With r²SCAN+U and HSE06, we obtain for YFe(AsO₄)₂ in I-4m2, No. 119 a static dielectric constant of 28.4.
Calculations on a (10-12) slab of RbPbIO₆ in P6₃22, No. 182 (O termination above O and 2 O, from the bulk band edges) with DFT-HSE06 yield a surface ionization energy of 8.41 eV.
With r²SCAN+rVV10, we obtain for SnBrCl in Pnma a percent change of axes for 1 percent of volume (a) of 0.48, a percent change of axes for 1 percent of volume (b) of 0.13 and a percent change of axes for 1 percent of volume (c) of 0.40.
Calculations on Hf₅Bi₄ in I4/m, No. 87 with DFT-r2SCAN yield a lattice constant a of 11.06 Å, a lattice constant c of 3.851 Å, a density of 12.18 g/cm³ and a mean distance to the nearest neighbour of 3.005 Å.
Calculations on NiMnSnSe₃ in P2₁/m, No. 11 with r²SCAN+rVV10 yield a magnetisation of 0.33 T and a spin polarisation at Fermi level of 38 %.
With DFT-r2SCAN, we obtain for GaAl₂(PO₄)₃ in C2, No. 5 a density of 2.93 g/cm³, an energy above competing phases of 0 meV/atom and a cohesive energy of 5.69 eV/atom.
Calculations on KSrBeCl₅ in C2/c, No. 15 with r²SCAN+rVV10 yield a distance to the next valence band of 0.00 eV.
Calculations on Ca4NiCo3Si8O24 in P1 with r²SCAN+U shifted to the HSE06 gap yield an onset of direct absorption at 1 per μm of 4.99 eV, a calculated onset above band gap of 0.24 eV, an onset of direct absorption at 10 per μm of 7.16 eV, a direct absorption at 589 nm of 0.00 per μm and an efficiency of an ideal solar cell 0.5 μm thick by direct absorption of 0.0 %.
With r²SCAN + spin-orbit coupling, we obtain for electrons in CuInSnS4 in Imma (remark: The undoped crystal's own electrons and holes change the coefficient by 10 μV/K or more up to 10¹⁸ per cm³ at 600 K and up to 10¹⁹ at 900 K, and the second set's often at heavier doping and lower temperature too. Those values hang on the gap, and on giving electrons and holes the same relaxation time. r2SCAN usually makes a gap too narrow. HSE06 gives these bands a gap of 1.32 eV) a highest power factor over relaxation time (300 K) of 6.8 ×10¹⁰ W/(m K² s), a highest power factor over relaxation time (600 K) of 18 ×10¹⁰ W/(m K² s) and a highest power factor over relaxation time (900 K) of 30 ×10¹⁰ W/(m K² s).
With DFT-r2SCAN, we obtain for rhodium orthovanadate in Cmcm, No. 63 a shear modulus of 56 GPa and a Young's modulus of 143 GPa.
With DFT-r2SCAN, we obtain for a (310) slab of W₃Ge in Pm-3n, No. 223 a work function of 4.52 eV.
With r²SCAN+SOC, we obtain for BaPdGeSi₂ in I4mm, No. 107 a density of states within about 0.4 eV of the Fermi level of 0.332 states/eV per atom.